At the PBE+U level, intermetallic GdPtAl in Pnma, #62 shows a volume of the unit cell of 243.8 Å³ and a number of atoms in the cell of 12.
According to r2SCAN+D3(BJ), Al3B5As8 in P3m1, #156 has a volume of the unit cell of 268.2 Å³, a number of formula units Z of 1 and a volume per atom of 16.76 Å³.
According to PBE+U, lithium copper vanadium oxide (LiCu2VO3) in Pnnm, #58 has a volume of the unit cell (Z = 4) of 335.4 Å³.
At the GGA-PBEsol level, intermetallic Cd3Pt4Ga in I4/mmm, #139 shows a volume of the unit cell (16 atoms) of 258.0 Å³.
At the MACE-MPA-0 (machine-learned potential) level, yttrium scandium oxide (YScO2) in R-3m, #166 shows a volume of the unit cell (hexagonal axes, Z = 3) of 207.7 Å³.
According to HSE, ZnSiO3 in Amm2, #38 has a volume of the unit cell (10 atoms) of 130.7 Å³ and a volume per atom of 13.07 Å³.
At the r²SCAN level, lanthanum cobalt carbide (La4CoC3) in Pm-3m, #221 shows a volume of the unit cell of 165.0 Å³ and a number of formula units Z of 1.
According to GGA-PBEsol, iridium chromium oxide (IrCrO4) in Cmmm, #65 has a volume of the unit cell of 119.2 Å³ and a number of atoms in the cell of 12.